Formula  Space group  Case  Method  Result
DyCsS4  P4/nbm  Br_S, growth conditions giving the lowest defect formation energy  r2SCAN+rVV10 with HSE06 band edges  E_form (EF at midgap) 1.82 eV
K2H6TeO10Se  C2/c  -  DFT (r2SCAN)  formation energy per atom -1.23 eV per atom
GaAu4La2Ge3  C222  Sn_Ge (4-fold site), substitution level 1/9  DFT (r2SCAN)  D(E) averaged from about 0.4 eV below to about 0.4 eV above EF 0.341 states/eV per atom
GaCsSi7Te12  P1  -  hybrid DFT (HSE06)  average volume per atom 45.4 A^3/atom
Sn2Te3  R-3m  -  r2SCAN+rVV10  r2SCAN BTE mean free path Λ50 at 50% thermal conductivity accumulation at room temperature 15.5 nm; relative weight of four-phonon processes in the scattering of heat-conducting phonons at room temperature (r2SCAN Boltzmann transport) 7.8 %; isotope effect P = κ_pure/κ_nat − 1 on the lattice thermal conductivity at room temperature in vdW-corrected r2SCAN 1.2 %
OsFr2O3  P63/mmc  -  r2SCAN+rVV10 shifted to the HSE06 gap  refractive index extrapolated to infinite wavelength 1.81; ε∞ 3.26; optical constant n at 589 nm 1.85; optical anisotropy Δn in the long-wavelength limit 0.051; birefringence at 589 nm 0.045; constringence 22
Ag4Te2SeS5  Amm2  -  hybrid DFT (HSE06)  calculated band-gap energy (incl. SOC) 0.00 eV
NaCdC2O6  C2/c  -  hybrid DFT (HSE06)  calculated bandgap 0.00 eV